When Ba₅SrGa₄ in #12 is calculated with r2SCAN, the average volume per atom is 43 Å^3/atom.

We ran r2SCAN on NiZr2S4 in C2/m and found that its E_form is -1.5 eV atom⁻¹.

We ran r2SCAN on Pd4Ag3Sn in I4/mmm and found that its σ_abs/V for a small spherical nanoparticle in water at λ = 400–700 nm is 23 μm²/μm³ and its σ_abs/V for a small spherical nanoparticle in water at λ = 700–1350 nm is 5.4 μm²/μm³.

When double perovskite Sr₂CoTeO₆ is calculated with r2SCAN+U, the energy above the convex hull is 0.0 meV/atom, the density is 6.02 g cm⁻³ and the ΔE_f with SOC is -2.237 eV atom⁻¹.

We ran r2SCAN on YCuOSe in #129 and found that its energy separation ΔE to the next valence band is 0.00 eV.

We ran r2SCAN+rVV10 on GeP in #164 and found that its ε′(633 nm) is 12 and its ε_2 at 633 nm is 28.

When natrochalcite NaCu₂H₃S₂O₁₀ is calculated with r2SCAN shifted to the HSE06 gap, the lowest photon energy with direct absorption coefficient α_dir ≥ 1 μm⁻¹ is 4.27 eV, the calculated optical absorption onset relative to E_g is 0.06 eV, the lowest photon energy with direct absorption coefficient α_dir ≥ 10 μm⁻¹ is 4.69 eV, the direct contribution to the absorption coefficient at 589 nm is 0.00 per μm and the maximum theoretical PV efficiency for a 0.5-micrometer-thick absorber (direct absorption only) is 0.0 %.

When Rb₂CuFe(CN)₆ in #139 is calculated with r2SCAN, the ab-plane hole mass is 2.9 m_0 and the c-axis hole mass m_h,c is 4.1 m_0.

When AgBiP₂S₆ in #2 is calculated with r2SCAN+rVV10, the first-neighbor distance r(P–S) is 2.00 Å, the first-neighbor distance r(Ag–S) is 2.55 Å and the first-neighbor distance r(Bi–S) is 2.80 Å.

We ran HSE06 on InAl₄As₃Sb₂ in #5 and found that its calculated largest E_g near the Fermi energy is 1.814 eV and its calculated energy separation between the highest filled and lowest empty states is 1.814 eV.

We ran r2SCAN on Y12Cu6Ga in Im-3 and found that its calculated band gap is 0.0 eV.

We ran r2SCAN on Mg₄PdPtGe₂ in #187 and found that its first-neighbor distance r(Pd–Ge) is 2.53 Å, its first-neighbor distance r(Pt–Ge) is 2.53 Å and its closest Mg–Mg contact distance is 2.83 Å.

We ran r2SCAN with HSE06 band edges on Y vacancy in YCoO3 in Pnma (remark: further charges may be stable) and found that its (+1/0) level relative to the valence band maximum is 1.64 eV and its (+1/0) level's depth below the conduction band minimum is 1.53 eV.

We ran r2SCAN on YCu₃Ga₂ in #194 and found that its E_form is -0.4 eV atom⁻¹.

We ran HSE06 + SOC on BaMgSi in #62 and found that its intrinsic c-axis thermopower at 300 K is 382 μV K⁻¹, its intrinsic c-axis thermopower at 600 K is 201 μV K⁻¹ and its intrinsic c-axis thermopower at 900 K is 119 μV K⁻¹.

When AlGa3N3Sb in Cm is calculated with r2SCAN, the lowest ω_opt(Γ) (< 0 if imaginary) is 68.24 cm-1.